Computed values

With r²SCAN+rVV10, we obtain for telluronevskite (Bi₃TeSe₂) [P-3m1] a heat capacity at constant volume (50 K) of 88.8 J/(mol K), a heat capacity at constant volume (100 K) of 128.4 J/(mol K), a heat capacity at constant volume (200 K) of 143.4 J/(mol K), a heat capacity at constant volume (298 K) of 147.0 J/(mol K), a heat capacity at constant volume (600 K) of 148.8 J/(mol K) and a heat capacity at constant volume (1000 K) of 149.4 J/(mol K).